DFT results

Formula	Functional	Valence offset (film less substrate) [eV]	Conduction offset (film less substrate) [eV]
P21/m HfS3 (001)/P4mm BaTiO3 (110) heterojunction	r2SCAN+rVV10 with HSE06 band edges	0.47	-0.87
F-43m CdS (110)/P4mm BaTiO3 (100) heterojunction	r2SCAN+rVV10 with HSE06 band edges	1.56	0.386